Simulation summary

DFT-HSE06 run on CaInGaF6 in #149 finished: calculated minimum direct band gap = 5.04 eV, calculated band-gap energy (incl. SOC) = 4.83 eV
r²SCAN+rVV10 run on InNbRuS5 in I-4 finished: calculated minimum direct band gap = 0.51 eV
DFT-HSE06 run on C11H13ON4Cl in #1 finished: calculated minimum direct band gap = 4.28 eV, calculated band-gap energy (incl. SOC) = 4.13 eV
DFT-r2SCAN run on Ca2LaRuO6 in #7 finished: calculated minimum direct band gap = 1.57 eV
r²SCAN+rVV10 run on AcI2Cl in Cmcm finished: calculated minimum direct band gap = 3.53 eV, calculated band-gap energy (incl. SOC) = 3.33 eV
GW (G0W0@r²SCAN) run on olivine-type LiScSiO4 finished: calculated minimum direct band gap = 8.13 eV, quasiparticle weight at the valence band maximum = 0.79, renormalisation factor Z at the conduction-band minimum = 0.80
r²SCAN+rVV10 run on Ba3SeF3 in #148 finished: calculated minimum direct band gap = 0.46 eV
DFT-HSE06 run on Rb2Cu2SeS in #38 finished: calculated minimum direct band gap = 2.65 eV, calculated band-gap energy (incl. SOC) = 2.62 eV